DFT results

According to DFT (r2SCAN), BaSrSi4 [Immm] has a density of states within about 0.2 eV of the Fermi level of 0.477 states/eV per atom, a Drude plasma energy (mean over directions) of 4.847 eV and a resistivity times mean free path, ρλ (mean over directions) of 14.58 10⁻¹⁶ Ω m².
According to DFT (r2SCAN), La2Ag5Zn5 [Pmmm] has a width of hyperbolic range of 0.00 eV and a mean interband ε2 from 800 to 2500 nm of 43.
At the DFT (r2SCAN) level, tetragonal SrYRu2Si2 [P4mm, tetragonal] shows a bulk modulus of 56 GPa.
According to DFT (r2SCAN), tetragonal BaSrTi2O6 [I4mm, tetragonal] has an energy above hull of 10 meV/atom, a cohesive energy of 6.45 eV/atom and a density of 5.55 g/cm³.
At the r²SCAN with spin–orbit coupling level, electrons in pyrite-type ZnSe2 [Pa-3, cubic] (remark: The undoped crystal's own electrons and holes change the coefficient by 10 μV/K or more up to 10¹⁸ per cm³ at 900 K, and the second set's often at heavier doping and lower temperature too. Those values hang on the gap, and on giving electrons and holes the same relaxation time. r2SCAN usually makes a gap too narrow. HSE06 gives these bands a gap of 1.64 eV) shows a highest power factor over relaxation time (300 K) of 21 ×10¹⁰ W/(m K² s), a highest power factor over relaxation time (600 K) of 48 ×10¹⁰ W/(m K² s) and a highest power factor over relaxation time (900 K) of 65 ×10¹⁰ W/(m K² s).
At the mBEEF level, a cubic ZrPtPdIn(110) slab [F-43m, cubic] (9.3 Å thin film) shows a density of states within about 0.2 eV of the Fermi level of 0.591 states/eV per atom.
At the G0W0 with spin-orbit coupling level, Ruddlesden–Popper Ba3Zr2O7 shows a theoretical band gap of 5.2 eV.
At the r²SCAN with HSE06 band edges level, the Mg vacancy in tetragonal Cu2MgSnSe4 [I-4, tetragonal] (growth conditions most conducive to defect formation) (remark: further charges may be stable) shows a formation energy with Fermi level at valence band top (charge +1) of 1.92 eV, a formation energy with Fermi level at valence band top (charge 0) of 1.74 eV, a formation energy with Fermi level at valence band top (charge -1) of 1.96 eV and a formation energy with Fermi level at valence band top (charge -2) of 2.25 eV.
At the DFT (r2SCAN) level, cubic CaPdAu4 [F-43m, cubic] shows an electrons per atom (filled shells, Pd 4d) of 9.7, a band centre from the Fermi level (filled shells, Pd 4d) of -1.58 eV, an electrons per atom (filled shells, Au 5d) of 9.7 and a band centre from the Fermi level (filled shells, Au 5d) of -4.63 eV.
According to MACE-MPA-0 (machine-learned potential), monoclinic Ta4V4AlSn3 [P2/m, monoclinic] has a volume of 18 Å³/atom.
At the hybrid DFT (HSE06) level, tetragonal Hg4Te3S [P-4m2, tetragonal] shows a theoretical band gap of 0.0 eV.
According to hybrid DFT (HSE06), laihunite (Fe3Si2O8) has a volume of 11 Å³/atom.
According to r²SCAN+rVV10, triclinic AgBi2GaO5 [P-1, triclinic] has a volume of 15 Å³/atom.
According to DFT (r2SCAN), BaNiRhP2 [I-4m2] has an interband ε2 (3 eV) of 8.5 and an interband ε2 (5 eV) of 6.8.
According to r²SCAN+rVV10 with HSE06 band edges, P63mc BeO (11-20) grown on I4/mmm Sr4P2O (101) has a valence offset (film less substrate) of -4.27 eV and a conduction offset (film less substrate) of 3.42 eV.
At the TASK level, tetragonal Ag2HgSnTe4 [I-42m, tetragonal] shows a theoretical band gap of 0.1 eV.
At the DFT (r2SCAN) level, orthorhombic LiPrSn2 [Cmcm, orthorhombic] shows a field gradient Vzz (Li) of 0.04 ×10²¹ V/m².
At the DFT (r2SCAN) level, monoclinic La4CS3 [P2/c, monoclinic] shows an elastic constant (C11) of 144 GPa, an elastic constant (C12) of 49.1 GPa, an elastic constant (C13) of 63.3 GPa, an elastic constant (C22) of 141 GPa, an elastic constant (C23) of 60.4 GPa and an elastic constant (C33) of 129 GPa.
According to r²SCAN+rVV10, wurtzite InAs (at T = 300 K) has a median free path (heat carriers) of 370 nm, a median speed (heat carriers) of 2.0 km/s and a median lifetime (heat carriers) of 180 ps.
At the DFT (r2SCAN) level, tetragonal RhNi3Cu4 [I4/mmm, tetragonal] shows a magnetic moment of 0.3 μB/atom.
According to DFT (r2SCAN), an orthorhombic La3NbO7(101) slab [Cmcm, orthorhombic] has a surface ionization energy of 5.9 eV.
According to DFT (r2SCAN), orthorhombic La3Ag3Ga8 [Immm, orthorhombic] (remark: metallic, and in good metals electrons carry most of the heat) has a bulk over shear modulus of 1.81, a longitudinal sound speed of 4.23 km/s, a transverse sound speed of 2.38 km/s, a mean sound speed of 2.65 km/s, a Debye temperature of 288 K and a minimum lattice thermal conductivity of 0.67 W/(m K).
According to r²SCAN+rVV10, C14H12ClN5 [P-1] has a theoretical least direct gap of 3.44 eV.
According to r²SCAN+rVV10, an orthorhombic Lu3Pd5(113) slab [Cmcm, orthorhombic] has a work function of 3.8 eV.
At the DFT (r2SCAN) level, YScNb2Ge2 [P4mm] shows a mean interband ε2 from 800 to 2500 nm of 19.
At the PET-OMat-S (machine-learned potential) level, orthorhombic YRuCu [Imma, orthorhombic] shows a volume of 17 Å³/atom.
At the DFT (r2SCAN) level, orthorhombic Sc2AgIn3 [Pmm2, orthorhombic] shows a shear modulus of 39.5 GPa, a Young's modulus of 101 GPa, a Poisson ratio of 0.28, a density of 6.87 g/cm³, a hydrostatic bulk modulus of 75.2 GPa and a universal anisotropy index of 0.08.
According to DFT (r2SCAN), Ca2Zn3Al5 [Ibam] has a shear modulus of 43.4 GPa, a Young's modulus of 107 GPa, a Poisson ratio of 0.23, a density of 3.51 g/cm³, a hydrostatic bulk modulus of 65.9 GPa and a universal anisotropy index of 0.10.
At the DFT (r2SCAN) level, Laves phase Ti2Ni3Si shows a largest atomic moment of 0.57 μB, a magnetisation of 0.26 T, a size of the spin polarisation at Fermi level of 42 % and a lead of parallel spins over the best other order of 5 meV per magnetic atom.
At the DFT (r2SCAN) level, rhombohedral PbTa4O11 [R32, rhombohedral] shows a mean on site force constant (Pb) of 84 N/m, a mean on site force constant (Ta) of 471 N/m and a mean on site force constant (O) of 234 N/m.
According to DFT-LDA, rhombohedral AgCN [R3m, rhombohedral] (biaxial ε∥ = -0.5%, (11-20) plane) (remark: doubtful: it relaxed to a cell whose proportions differ from the given one's by over 8%) has a theoretical smallest direct gap of 2.717 eV.
According to r²SCAN-L, orthorhombic Ca2PdNiZn [Imm2, orthorhombic] (external pressure of 10 GPa) has a volume of 18 Å³/atom.